B2 PdBe (#221) by r2SCAN meta-GGA -> Re(ε) at 633 nm -7.2, imaginary permittivity ε″ at 633 nm 9.9
V3GaC2 (#194) by r2SCAN meta-GGA -> Re(ε) at 633 nm 2.6, imaginary permittivity ε″ at 633 nm 18
MgAuO2 (Cmmm) by r2SCAN meta-GGA -> Re(ε) at 633 nm 7.1, imaginary permittivity ε″ at 633 nm 0.60
NiPdCuGa (#216) by r2SCAN meta-GGA -> Re(ε) at 633 nm -3.7, imaginary permittivity ε″ at 633 nm 15
BaMg3Rh2 (Cmcm) by r2SCAN meta-GGA -> Re(ε) at 633 nm -6.0, imaginary permittivity ε″ at 633 nm 19
V2Rh9Cu (#123) by r2SCAN meta-GGA -> Re(ε) at 633 nm -30, imaginary permittivity ε″ at 633 nm 51
Ba2Pt3CuZn4 (#115) by r2SCAN meta-GGA -> Re(ε) at 633 nm -6.8, imaginary permittivity ε″ at 633 nm 14
La2Pd4SnSi3 (#115) by r2SCAN meta-GGA -> Re(ε) at 633 nm -2.5, imaginary permittivity ε″ at 633 nm 14